DFT results

CdAu$_2$GeS$_4$ (space group Pna2$_1$, No. 33); G0W0 with spin-orbit coupling; calculated band gap 3.05 eV
Cd$_2$Sn$_2$AsBiSb$_2$ (space group C2, No. 5); HSE12s; calculated band gap 0.00 eV
ordered Ta$_{0.5}$Nb$_{2.5}$Ir (space group P$\bar{4}$m2, No. 115); r2SCAN; calculated band gap 0.00 eV
Na2PbMnBr6 (space group R3); HSE06; calculated band gap 4.20 eV
CeS4Cl4 (space group P-1); HSE06; calculated band gap 0.00 eV
ordered Ba$_{0.5}$Sr$_{0.5}$Te (space group P4/mmm, No. 123); r2SCAN; calculated band gap 2.05 eV
CoNi (space group C2, No. 5); r2SCAN; calculated band gap 0.00 eV
ZrMo3CN3 (space group Amm2), on the lattice of ZrNb3CN3; rSCAN; calculated band gap 0.00 eV
In$_4$C$_2$SSe (space group I$\bar{4}$, No. 82); HSE06; calculated band gap 1.31 eV
Ag$_2$BiAsO$_6$ (space group C2, No. 5), +2.4% [100] uniaxial strain, lateral dimensions fixed; r2SCAN; calculated band gap 0.00 eV
ZrSnTe$_{10}$ (space group Amm2, No. 38), at 4 gigapascals; r2SCAN+rVV10; calculated band gap 0.00 eV
BaCeP$_2$ (space group R$\bar{3}$m, No. 166); HSE06; calculated band gap 1.02 eV